Calculated properties

We ran DFT-r2SCAN on PrZn2Al2 [I4/mmm] and found that its electron–phonon mass-enhancement parameter λ is 0.27, its Σλ_ν/λ for the three lowest phonon branches (ν = 1–3) is 31 %, its SC transition temperature with 4f magnetism ignored is 0.00 K, its anisotropic-gap critical temperature with the 4f electrons treated as non-magnetic is 0.00 K, its renormalized Sommerfeld coefficient γ0(1 + λep) is 4.3 mJ/(K² mol of formula units) and its N(EF) for both spins is 0.28 per eV per atom. When Ni3O(OH)4 [P-3m1] is calculated with r²SCAN+U+rVV10, the largest on-site spin moment (sphere-integrated) is 1.71 Bohr magnetons. When BaY2ZrTe6 [P-31m] is calculated with an independent-particle absorption spectrum (r²SCAN, shifted to HSE06's gap) (remark: by direct transitions alone, 0.40 eV above the indirect gap), the optical absorption edge taken at α = 1 μm⁻¹ is 1.64 eV. When BaPtAl6 [P4/mmm] is calculated with PET-OMAD-S (machine-learned potential), the lowest optical-branch frequency at the BZ center (negative for an imaginary mode) is 77.59 cm⁻¹. When CoNi2 [C2/m] is calculated with DFT-r2SCAN, the stiffness coefficient c11 is 421 GPa, the stiffness coefficient c12 is 97.9 GPa, the stiffness coefficient c13 is 141 GPa, the stiffness coefficient c22 is 419 GPa, the stiffness coefficient c23 is 170 GPa and the stiffness coefficient c33 is 348 GPa. When CuAgSb [P4/nmm] is calculated with DFT-HSE06, the bulk elastic modulus is 83 GPa. When Ba2SnN2 [Cmce] is calculated with DFT-r2SCAN, the mean Bader basin volume V_Bader of Ba is 26.6 Å^3, the mean Bader basin volume V_Bader of Sn is 27.5 Å^3 and the mean Bader basin volume V_Bader of N is 19.2 Å^3. When Rb2Pa2NpSe6 [C2/m] is calculated with r²SCAN+rVV10, the energy above the ground-state hull is 42 meV per atom, the E_coh is 4.97 eV per atom, the density is 5.93 g/cm3 and the formation energy E_f calculated with spin–orbit coupling (SOC) is -1.617 eV per atom. We ran r²SCAN+rVV10 on Fm-3m Ag(111) on P21/m PbTi3O7(001) (remark: this method failed a lab check: work of separation) and found that its work of separation per unit area is 0.724 J/m^2. We ran r²SCAN+U on NaCe2Br6 [P-31m] and found that its occupation n_5d per Ce atom is 1.2, its Ce 5d-band center vs. VBM (occupied states) is -5.29 eV, its occupation n_4f per Ce atom is 1.4, its Ce 4f-band center vs. VBM (occupied states) is -0.96 eV, its occupation n_4p per Br atom is 5.4 and its Br 4p-band center vs. VBM (occupied states) is -5.08 eV. We ran DFT-r2SCAN on triiron silicide [Pm-3m] (remark: metallic, and in good metals electrons carry most of the heat) and found that its Pugh's ratio B/G is 2.13, its longitudinal speed of sound is 6.28 km/s, its transverse sound velocity is 3.37 km/s, its Debye-averaged speed of sound is 3.77 km/s, its Debye temperature (ΘD) is 495 K and its minimum lattice thermal conductivity is 1.4 W/(m K). Experimentally, Fe3Si (Fm-3m) has a Debye temperature of 435 K. When Ce3Pt5Si [Imma] is calculated with DFT-r2SCAN, the volume magnetization μ0M is 0.16 T and the spin polarization at the Fermi level is 59 %.